Within rSCAN, ZnSe (under uniaxial strain of -2% in the [001] direction) is found to have a hole mass (harmonic mean over directions) of 0.276 m_e, an energy relative to the unstrained cell of 1.474 meV/atom and a uniaxial stress, positive in tension of -1.003 GPa. Experiment gives unstrained ZnSe (F-43m) a hole mass of 0.6 m_e (density-of-states).
γ-AlTi [P4/mmm, No. 123] ((001) in-plane biaxial strain of -1.5%) was studied in PET-MAD-S 1.6 (machine-learned potential), where its lowest optical phonon at the zone centre (negative if imaginary) equals 290.1 cm⁻¹.